First-principles data

When BaMg11Al (space group C2/m, monoclinic) is calculated with r²SCAN, the hyperbolic spectral bandwidth Δ(ħω) is 0.00 eV and the mean interband ε″ (800–2500 nm) is 67. When LaYPd2Ga2 (space group P-3m1, trigonal) is calculated with r²SCAN, the hyperbolic spectral bandwidth Δ(ħω) is 0.00 eV and the mean interband ε″ (800–2500 nm) is 34. When MgPd2Al9 (space group I4_1/amd, tetragonal) is calculated with r²SCAN, the hyperbolic spectral bandwidth Δ(ħω) is 0.00 eV and the mean interband ε″ (800–2500 nm) is 83. When Sr4In5Ge2 (space group P2/m, monoclinic) is calculated with r²SCAN, the hyperbolic spectral bandwidth Δ(ħω) is 0.00 eV and the mean interband ε″ (800–2500 nm) is 28. We ran r²SCAN on Ag3In4 (space group P6/mmm, hexagonal) and found that its hyperbolic spectral bandwidth Δ(ħω) is 0.00 eV and its mean interband ε″ (800–2500 nm) is 65. We ran r²SCAN on NiPdAl2 (space group P4/mmm, tetragonal) and found that its hyperbolic spectral bandwidth Δ(ħω) is 0.00 eV and its mean interband ε″ (800–2500 nm) is 6.3. We ran r²SCAN on TaCuZn (space group I4mm, tetragonal) and found that its hyperbolic spectral bandwidth Δ(ħω) is 0.00 eV and its mean interband ε″ (800–2500 nm) is 33. When YMg2Zn4 (space group Immm, orthorhombic) is calculated with r²SCAN, the hyperbolic spectral bandwidth Δ(ħω) is 0.00 eV and the mean interband ε″ (800–2500 nm) is 50. We ran r²SCAN on Ti5S4 (space group I4/m, tetragonal) and found that its hyperbolic spectral bandwidth Δ(ħω) is 0.00 eV and its mean interband ε″ (800–2500 nm) is 35. When Sc3Ag2Ga3 (space group Cmcm, orthorhombic) is calculated with r²SCAN, the hyperbolic spectral bandwidth Δ(ħω) is 0.00 eV and the mean interband ε″ (800–2500 nm) is 38. We ran r²SCAN on HoRhZn (space group Pnma, orthorhombic) and found that its hyperbolic spectral bandwidth Δ(ħω) is 0.00 eV and its mean interband ε″ (800–2500 nm) is 37. We ran r²SCAN on AgGa3Al4 (space group Imm2, orthorhombic) and found that its hyperbolic spectral bandwidth Δ(ħω) is 0.00 eV and its mean interband ε″ (800–2500 nm) is 105. We ran r²SCAN on hcp Cd and found that its hyperbolic spectral bandwidth Δ(ħω) is 0.00 eV and its mean interband ε″ (800–2500 nm) is 27. We ran r²SCAN on MgPtSi (space group Pnma, orthorhombic) and found that its hyperbolic spectral bandwidth Δ(ħω) is 0.00 eV and its mean interband ε″ (800–2500 nm) is 27. We ran r²SCAN on AgZn3Al2 (space group Pmc2_1, orthorhombic) and found that its hyperbolic spectral bandwidth Δ(ħω) is 0.00 eV and its mean interband ε″ (800–2500 nm) is 75. When Sr2Pd12P7 (space group P-3, trigonal) is calculated with r²SCAN, the hyperbolic spectral bandwidth Δ(ħω) is 0.00 eV and the mean interband ε″ (800–2500 nm) is 37. We ran r²SCAN on Ca3Y5 (space group P4/mmm, tetragonal) and found that its hyperbolic spectral bandwidth Δ(ħω) is 0.00 eV and its mean interband ε″ (800–2500 nm) is 37. We ran r²SCAN on Sc5TaIr6 (space group Immm) and found that its hyperbolic spectral bandwidth Δ(ħω) is 0.00 eV and its mean interband ε″ (800–2500 nm) is 30. When Sr2Rh4InSn3 (space group P-4m2) is calculated with r²SCAN, the hyperbolic spectral bandwidth Δ(ħω) is 0.00 eV and the mean interband ε″ (800–2500 nm) is 40. We ran r²SCAN on Ba2MgIn4Sn3 (space group P-4m2, tetragonal) and found that its hyperbolic spectral bandwidth Δ(ħω) is 0.12 eV and its mean interband ε″ (800–2500 nm) is 33. We ran r²SCAN on Zr5Nb (space group Cmmm, orthorhombic) and found that its hyperbolic spectral bandwidth Δ(ħω) is 0.00 eV and its mean interband ε″ (800–2500 nm) is 47. We ran r²SCAN on MgGaAl14 (space group Amm2) and found that its hyperbolic spectral bandwidth Δ(ħω) is 0.00 eV and its mean interband ε″ (800–2500 nm) is 99. When BaAgIn2Ga (space group I4mm, tetragonal) is calculated with r²SCAN, the hyperbolic spectral bandwidth Δ(ħω) is 0.00 eV and the mean interband ε″ (800–2500 nm) is 21. We ran r²SCAN on Pt2AuZn (space group R-3m, rhombohedral) and found that its hyperbolic spectral bandwidth Δ(ħω) is 0.00 eV and its mean interband ε″ (800–2500 nm) is 30. When LaCu2Sn2 (space group P2_1/m, monoclinic) is calculated with r²SCAN, the hyperbolic spectral bandwidth Δ(ħω) is 0.00 eV and the mean interband ε″ (800–2500 nm) is 25.